According to r2SCAN+U, MnHf(AsO4)2 in I-4m2, No. 119 has an avg. on-site spring constant k of Mn of 132 N/m, an avg. on-site spring constant k of Hf of 330 N/m, an avg. on-site spring constant k of As of 790 N/m and an avg. on-site spring constant k of O of 275 N/m.

At the r2SCAN level, SrGa4S7 in Pmn21, No. 31 shows an avg. on-site spring constant k of Sr of 31 N/m, an avg. on-site spring constant k of Ga of 192 N/m and an avg. on-site spring constant k of S of 145 N/m.

At the r2SCAN level, Ba2LaPaO6 in P21/c, No. 14 shows an avg. on-site spring constant k of Ba of 91 N/m, an avg. on-site spring constant k of La of 190 N/m, an avg. on-site spring constant k of Pa of 466 N/m and an avg. on-site spring constant k of O of 113 N/m.

At the r2SCAN level, Na2Li2B2O5 in Cmcm, No. 63 shows an avg. on-site spring constant k of Na of 58 N/m, an avg. on-site spring constant k of Li of 89 N/m, an avg. on-site spring constant k of B of 635 N/m and an avg. on-site spring constant k of O of 339 N/m.

At the r2SCAN+U level, CdVO3 in Pnma, No. 62 shows an avg. on-site spring constant k of Cd of 131 N/m, an avg. on-site spring constant k of V of 552 N/m and an avg. on-site spring constant k of O of 214 N/m.

According to r2SCAN, Mg3ZnO4 in P-43m, No. 215 has an avg. on-site spring constant k of Mg of 222 N/m, an avg. on-site spring constant k of Zn of 173 N/m and an avg. on-site spring constant k of O of 211 N/m.

At the r2SCAN+U level, Ni2P5O15 in P2/c, No. 13 shows an avg. on-site spring constant k of Ni of 183 N/m, an avg. on-site spring constant k of P of 903 N/m and an avg. on-site spring constant k of O of 375 N/m.

According to r2SCAN+rVV10, rock-salt potassium bromide in Fm-3m, No. 225 has an avg. on-site spring constant k of K of 32 N/m and an avg. on-site spring constant k of Br of 32 N/m.